First-principles data

Formula	Symmetry	Functional	d(log moment)/d(log volume)	Modulus of hydrostatic compression [GPa]
VMnIr6	P-6m2	r2SCAN	1.31	314